Simulation summary

Ca2Pt2As in Immm / r²SCAN / V_zz(Ca): 2.27 ×10²¹ V/m² / Ca-site field-gradient asymmetry parameter: 0.87 / abs(C_Q) for Ca: 2.24 MHz / highest-frequency Ca NQR line: 0.441 MHz / V_zz(As): -12.2 ×10²¹ V/m² / As-site field-gradient asymmetry parameter: 0.08
HfCuInSeS2 in P21/m / GGA-PBEsol (remark: doubtful: the gap is so narrow that the bands may be inverted) / hole effective mass (harmonic mean over directions): 0.349 m_e
chalcopyrite ZnSiAs2, missing Zn atom, at the chemical potential limit most favorable to the defect / r2SCAN with HSE06 band edges (remark: further charges may be stable) / midgap formation energy: 0.91 eV
Mg2OSe in Pmmn, Tm substitutional on Mg, Wyckoff site 2a, (x, y, z) = (0.25, 0.25, 0.17), atomic chemical potentials minimizing the defect formation energy / r2SCAN with HSE06 band edges (remark: further charges may be stable) / formation energy at the VBM for charge state +1: -1.83 eV / formation energy at the VBM for charge state 0: 1.12 eV